Simulation summary

Within r²SCAN+DMFT at 600 K with a fixed double counting, Ti4Mn2C5As [P63/mmc, No. 194] (double counting: fixed, bands: r2scan, kelvin: 600) is found to have a smaller of the magnetic-ion shares of the valence and conduction band edge states in DMFT, taken as 0 when no gap exists or a wide band sets it of 0.00 %.
Within r²SCAN+rVV10, Na2CuSb2 [C2/m, No. 12] is found to have a ⟨ε2^inter⟩ (800–2500 nm) of 8.0.